With r²SCAN+rVV10, we obtain for trigonal Pb2NaRbAs2 in P3m1 (at 300 K) a phonon thermal conductivity in the a direction inside one 100 nm grain of 1.2 W/mK, a b-axis lattice thermal conductivity of a single 100 nm grain of 1.2 W/mK and a phonon thermal conductivity in the c direction inside one 100 nm grain of 0.62 W/mK.
With r2SCAN, we obtain for orthorhombic Al4AgCu8 in Pmm2 an average Cu Bader charge of -0.71 e, an average Ag Bader charge of -0.25 e and an average Al Bader charge of 1.48 e.
Calculations on HfPtGa in P63/mmc with HSE06 yield a volume of 17 Å³ per atom.
Calculations on delafossite copper scandium oxide in R-3m (temperature: 300, grain: 20) with HSE06 yield a lattice thermal conductivity (LTC) along the highest-LTC direction, HSE06-BTE, 300 K of 47.09 W/mK, a mean phonon thermal conductivity κph at 300 K for isotopically pure material (Boltzmann transport, HSE06) of 33.10 W/mK, a four-phonon scattering fraction for heat-carrying phonons at 300 K (BTE, HSE06) of 10.0 %, a phonon mean free path at 50% cumulative lattice thermal conductivity at 300 K (BTE, HSE06) of 121.4 nm, a lattice thermal conductivity κa at 300 K (Boltzmann transport, HSE06 hybrid functional) of 24.91 W/mK and a HSE06 phonon thermal conductivity in the b direction at 300 K from Boltzmann transport theory of 24.91 W/mK.
With PBEsol, we obtain for hexagonal GaZnHf in P-6m2 a magnetic moment of 0.0 Bohr magnetons per atom.
Calculations on monoclinic AlIn3P3As in Cm (+1.2% biaxial strain in the (010) plane) with HSE06@PBE yield a computed band gap of 1.4 eV.
Calculations on orthorhombic In3Nb12Ta in Pmmm with r2SCAN yield an unscreened Drude plasma frequency ħω_p of 2.87 eV, a lowest bare plasma energy over all polarisations of 2.74 eV, an energy of the lowest-lying plasmon of 19.51 eV, a −Re(ε)/Im(ε) at a wavelength of 633 nm of 0.19, a solar absorptance αs (opaque) of 35 % and a visible light transmission (VLT) through a 10 nm film of 18 %.
Calculations on a random alloy of Mg0.65Zn0.35WO4 in P2/c with r2SCAN yield a mixing enthalpy of -0.3 meV/atom, a ΔH_mix/[x(1 − x)] of -0.007 eV per shared site, a theoretical density of 7.25 g/cm³ and a volume expansion relative to Vegard's rule of 0.0 %.
Calculations on orthorhombic CoNbAs(210) in Pnma (outermost layer As, subsurface Nb) with r2SCAN yield a workfunction of 4.3 eV.
Calculations on cubic Hf3MgC in Pm-3m with r2SCAN yield a reflectivity at 589 nm of 46.59 %, a refractive index at a wavelength of 589 nm of 3.348 and an imaginary part of the refractive index at 193 nm of 1.478.
With r2SCAN, we obtain for orthorhombic AuGeSi in Pmm2 a ΔEf of 0.1 eV/atom.
Calculations on B on Ge's site next to a vacancy of Ge in zinc-blende SiGe in F-43m (an ordered alloy) with r2SCAN (remark: B_Ge–v_Ge(-2) can rearrange into a lower defect; v_Ge(-1) can rearrange into a lower defect) yield an E_bind ((B_Ge-V_Ge) (q = -2) formed from B_Ge (q = -1) + V_Ge (q = -1), energy cost of separating the pair) of -0.10 eV.
Calculations on Pnma YCrO3(100) with a Pnnm PtO2(010) overlayer, fit 3 with r²SCAN+rVV10 with HSE06 band edges yield a valence band offset (PtO2 relative to YCrO3) of 0.728 eV and a conduction band offset (PtO2 relative to YCrO3) of -1.59 eV.
With r2SCAN, we obtain for monoclinic Au4Ag in C2/m an interband ε2 at 0.5 eV of 67, an interband ε2 at 0.75 eV of 17, an interband ε2 at 1 eV of 6.3, an interband ε2 at 1.25 eV of 3.1, an interband ε2 at 1.5 eV of 1.8 and an interband ε2 at 2 eV of 0.95.
Calculations on C4H8N2O3 in P21 with r²SCAN+rVV10 shifted to the HSE06 gap yield a direct-transition absorption onset at α = 1 × 10⁴ cm⁻¹ of 6.15 eV, a computed offset of the absorption onset above the band gap of 0.18 eV, a direct-transition absorption onset at α = 10 × 10⁴ cm⁻¹ of 6.72 eV, a direct absorption coefficient at 589 nm of 0.00 per μm and an ideal solar cell efficiency η (thickness L = 0.5 μm, direct absorption) of 0.0 %.
With r²SCAN+U+rVV10, we obtain for triclinic Cr3H9S2O15 in P1 a 3d orbital population per Cr atom (occupied states) of 4.0, a normalized first moment of the occupied Cr 3d projected density of states about the VBM of -2.20 eV, a 1s orbital population per H atom (occupied states) of 0.3, a normalized first moment of the occupied H 1s projected density of states about the VBM of -7.47 eV, a 3p orbital population per S atom (occupied states) of 1.2 and a normalized first moment of the occupied S 3p projected density of states about the VBM of -7.46 eV.